Computed values

compound & symmetry & theory & result \\
\hline
tetragonal Pt9CuSb2 & P4/mmm & r2SCAN & plasma frequency 2.45 eV; rms Fermi velocity 2.71 ×10⁵ m/s; resistivity times mean free path 24.4 ×10⁻¹⁶ Ω m²; lowest plasma frequency 2.16 eV; highest plasma frequency 2.58 eV; resistivity times mean free path along best axis 22.3 ×10⁻¹⁶ Ω m² \\
Sc2Pt12Ge7 & P-6 & r2SCAN & plasma frequency 2.43 eV; rms Fermi velocity 3.89 ×10⁵ m/s; resistivity times mean free path 33.5 ×10⁻¹⁶ Ω m²; lowest plasma frequency 2.40 eV; highest plasma frequency 2.49 eV; resistivity times mean free path along best axis 32.4 ×10⁻¹⁶ Ω m² \\
Mn2NiSi & I-4m2 & r2SCAN & plasma frequency 2.90 eV; rms Fermi velocity 2.93 ×10⁵ m/s; resistivity times mean free path 18.9 ×10⁻¹⁶ Ω m²; lowest plasma frequency 2.72 eV; highest plasma frequency 2.98 eV; resistivity times mean free path along best axis 17.7 ×10⁻¹⁶ Ω m² \\
tetragonal YIrPdGe2 & I-4m2 & r2SCAN & plasma frequency 3.42 eV; rms Fermi velocity 4.29 ×10⁵ m/s; resistivity times mean free path 19.7 ×10⁻¹⁶ Ω m²; lowest plasma frequency 3.20 eV; highest plasma frequency 3.83 eV; resistivity times mean free path along best axis 17.6 ×10⁻¹⁶ Ω m² \\
hexagonal Sc2CSb & P6_3/mmc & r2SCAN & plasma frequency 4.52 eV; rms Fermi velocity 7.28 ×10⁵ m/s; resistivity times mean free path 20.8 ×10⁻¹⁶ Ω m²; lowest plasma frequency 1.30 eV; highest plasma frequency 5.46 eV; resistivity times mean free path along best axis 14.6 ×10⁻¹⁶ Ω m² \\
tetragonal CaNiAs2 & P4/nmm & r2SCAN & plasma frequency 4.76 eV; rms Fermi velocity 5.55 ×10⁵ m/s; resistivity times mean free path 13.7 ×10⁻¹⁶ Ω m²; lowest plasma frequency 1.64 eV; highest plasma frequency 5.71 eV; resistivity times mean free path along best axis 9.80 ×10⁻¹⁶ Ω m² \\
trigonal Ba3YSn2O9 & P-3m1 & r2SCAN & plasma frequency 1.34 eV; rms Fermi velocity 1.67 ×10⁵ m/s; resistivity times mean free path 48.9 ×10⁻¹⁶ Ω m²; lowest plasma frequency 1.32 eV; highest plasma frequency 1.35 eV; resistivity times mean free path along best axis 48.5 ×10⁻¹⁶ Ω m² \\
tetragonal BaIrZn2Ga & P4/mmm & r2SCAN & plasma frequency 3.04 eV; rms Fermi velocity 5.51 ×10⁵ m/s; resistivity times mean free path 33.4 ×10⁻¹⁶ Ω m²; lowest plasma frequency 2.97 eV; highest plasma frequency 3.18 eV; resistivity times mean free path along best axis 30.8 ×10⁻¹⁶ Ω m² \\
orthorhombic Zr5C4N & Immm & r2SCAN & plasma frequency 4.22 eV; rms Fermi velocity 7.31 ×10⁵ m/s; resistivity times mean free path 21.0 ×10⁻¹⁶ Ω m²; lowest plasma frequency 3.70 eV; highest plasma frequency 4.72 eV; resistivity times mean free path along best axis 17.6 ×10⁻¹⁶ Ω m² \\
Sc3Ir4Al & Pmmm & r2SCAN & plasma frequency 1.84 eV; rms Fermi velocity 4.71 ×10⁵ m/s; resistivity times mean free path 78.4 ×10⁻¹⁶ Ω m²; lowest plasma frequency 1.49 eV; highest plasma frequency 2.32 eV; resistivity times mean free path along best axis 50.3 ×10⁻¹⁶ Ω m² \\
tetragonal Sr2Sb & I4/mmm & r2SCAN+rVV10 & plasma frequency 1.12 eV; rms Fermi velocity 2.61 ×10⁵ m/s; resistivity times mean free path 109 ×10⁻¹⁶ Ω m²; lowest plasma frequency 0.46 eV; highest plasma frequency 1.33 eV; resistivity times mean free path along best axis 78.9 ×10⁻¹⁶ Ω m² \\
hexagonal Ti4AuGeN2 & P-6m2 & r2SCAN & plasma frequency 3.52 eV; rms Fermi velocity 3.88 ×10⁵ m/s; resistivity times mean free path 16.8 ×10⁻¹⁶ Ω m²; lowest plasma frequency 1.93 eV; highest plasma frequency 4.08 eV; resistivity times mean free path along best axis 12.6 ×10⁻¹⁶ Ω m² \\
cubic Laves phase ScIr2 & - & r2SCAN & plasma frequency 2.79 eV; rms Fermi velocity 2.72 ×10⁵ m/s; resistivity times mean free path 20.0 ×10⁻¹⁶ Ω m² \\
tetragonal CaLa2YRh & P4/mmm & r2SCAN & plasma frequency 2.95 eV; rms Fermi velocity 2.98 ×10⁵ m/s; resistivity times mean free path 18.8 ×10⁻¹⁶ Ω m²; lowest plasma frequency 2.90 eV; highest plasma frequency 2.97 eV; resistivity times mean free path along best axis 18.5 ×10⁻¹⁶ Ω m² \\
tetragonal Cs2KAg2F7 & I4/mmm & r2SCAN & plasma frequency 2.27 eV; rms Fermi velocity 4.14 ×10⁵ m/s; resistivity times mean free path 40.2 ×10⁻¹⁶ Ω m²; lowest plasma frequency 0.05 eV; highest plasma frequency 2.78 eV; resistivity times mean free path along best axis 26.8 ×10⁻¹⁶ Ω m² \\
orthorhombic TaCo2B2 & Cmc2_1 & r2SCAN & plasma frequency 2.61 eV; rms Fermi velocity 1.90 ×10⁵ m/s; resistivity times mean free path 14.8 ×10⁻¹⁶ Ω m²; lowest plasma frequency 2.42 eV; highest plasma frequency 2.71 eV; resistivity times mean free path along best axis 13.8 ×10⁻¹⁶ Ω m² \\
YScGa2 & Amm2 & r2SCAN & plasma frequency 3.14 eV; rms Fermi velocity 3.68 ×10⁵ m/s; resistivity times mean free path 19.6 ×10⁻¹⁶ Ω m²; lowest plasma frequency 2.64 eV; highest plasma frequency 3.44 eV; resistivity times mean free path along best axis 16.0 ×10⁻¹⁶ Ω m² \\
monoclinic Na5HgS3 & C2/c & r2SCAN & plasma frequency 1.35 eV; rms Fermi velocity 5.36 ×10⁵ m/s; resistivity times mean free path 160 ×10⁻¹⁶ Ω m²; lowest plasma frequency 0.25 eV; highest plasma frequency 2.30 eV; resistivity times mean free path along best axis 56.4 ×10⁻¹⁶ Ω m² \\
monoclinic Y2Al2Ge3 & C2/m & r2SCAN & plasma frequency 2.61 eV; rms Fermi velocity 3.12 ×10⁵ m/s; resistivity times mean free path 26.1 ×10⁻¹⁶ Ω m²; lowest plasma frequency 1.94 eV; highest plasma frequency 3.14 eV; resistivity times mean free path along best axis 19.4 ×10⁻¹⁶ Ω m² \\
tetragonal ReOF3 & P4_2/mnm & r2SCAN+rVV10 & plasma frequency 3.75 eV; rms Fermi velocity 5.49 ×10⁵ m/s; resistivity times mean free path 20.9 ×10⁻¹⁶ Ω m²; lowest plasma frequency 0.03 eV; highest plasma frequency 6.50 eV; resistivity times mean free path along best axis 6.98 ×10⁻¹⁶ Ω m² \\
orthorhombic NiPtGe2 & Pmc2_1 & r2SCAN & plasma frequency 4.33 eV; rms Fermi velocity 6.31 ×10⁵ m/s; resistivity times mean free path 17.5 ×10⁻¹⁶ Ω m²; lowest plasma frequency 3.43 eV; highest plasma frequency 4.74 eV; resistivity times mean free path along best axis 14.7 ×10⁻¹⁶ Ω m² \\
cubic SrRh4Bi12 & Im-3 & r2SCAN+rVV10 & plasma frequency 2.33 eV; rms Fermi velocity 3.48 ×10⁵ m/s; resistivity times mean free path 34.7 ×10⁻¹⁶ Ω m² \\
cubic Zr6PtBi & Pm-3 & r2SCAN & plasma frequency 2.44 eV; rms Fermi velocity 3.11 ×10⁵ m/s; resistivity times mean free path 28.2 ×10⁻¹⁶ Ω m² \\
NbCuAl & Amm2 & r2SCAN & plasma frequency 2.29 eV; rms Fermi velocity 2.47 ×10⁵ m/s; resistivity times mean free path 27.3 ×10⁻¹⁶ Ω m²; lowest plasma frequency 1.86 eV; highest plasma frequency 2.89 eV; resistivity times mean free path along best axis 19.7 ×10⁻¹⁶ Ω m² \\
hexagonal MnGaAm3S7 & P6_3 & r2SCAN & plasma frequency 0.34 eV; rms Fermi velocity 0.51 ×10⁵ m/s; resistivity times mean free path 249 ×10⁻¹⁶ Ω m²; lowest plasma frequency 0.32 eV; highest plasma frequency 0.37 eV; resistivity times mean free path along best axis 210 ×10⁻¹⁶ Ω m² \\
ThIn & Pbcm & r2SCAN & plasma frequency 1.82 eV; rms Fermi velocity 2.15 ×10⁵ m/s; resistivity times mean free path 34.7 ×10⁻¹⁶ Ω m²; lowest plasma frequency 1.20 eV; highest plasma frequency 2.36 eV; resistivity times mean free path along best axis 21.9 ×10⁻¹⁶ Ω m² \\
Pa7Te & Fm-3m & r2SCAN & plasma frequency 5.04 eV; rms Fermi velocity 4.06 ×10⁵ m/s; resistivity times mean free path 8.62 ×10⁻¹⁶ Ω m² \\
hexagonal Ba5InGa5 & P-6m2 & r2SCAN & plasma frequency 2.04 eV; rms Fermi velocity 3.40 ×10⁵ m/s; resistivity times mean free path 45.0 ×10⁻¹⁶ Ω m²; lowest plasma frequency 2.04 eV; highest plasma frequency 2.05 eV; resistivity times mean free path along best axis 41.6 ×10⁻¹⁶ Ω m² \\
orthorhombic ScRu5Ga6 & Immm & r2SCAN & plasma frequency 3.58 eV; rms Fermi velocity 4.02 ×10⁵ m/s; resistivity times mean free path 16.3 ×10⁻¹⁶ Ω m²; lowest plasma frequency 2.91 eV; highest plasma frequency 4.60 eV; resistivity times mean free path along best axis 9.99 ×10⁻¹⁶ Ω m² \\
monoclinic YAuSi3 & P2/m & r2SCAN & plasma frequency 3.66 eV; rms Fermi velocity 6.31 ×10⁵ m/s; resistivity times mean free path 24.9 ×10⁻¹⁶ Ω m²; lowest plasma frequency 2.18 eV; highest plasma frequency 4.35 eV; resistivity times mean free path along best axis 17.0 ×10⁻¹⁶ Ω m² \\
Fe3Ir & P4/mmm & r2SCAN & plasma frequency 5.40 eV; rms Fermi velocity 6.41 ×10⁵ m/s; resistivity times mean free path 12.5 ×10⁻¹⁶ Ω m²; lowest plasma frequency 5.36 eV; highest plasma frequency 5.42 eV; resistivity times mean free path along best axis 11.6 ×10⁻¹⁶ Ω m² \\
hexagonal Ta2Co3Ga & P6_3/mmc & r2SCAN & plasma frequency 2.86 eV; rms Fermi velocity 2.51 ×10⁵ m/s; resistivity times mean free path 16.7 ×10⁻¹⁶ Ω m²; lowest plasma frequency 2.34 eV; highest plasma frequency 3.68 eV; resistivity times mean free path along best axis 10.9 ×10⁻¹⁶ Ω m² \\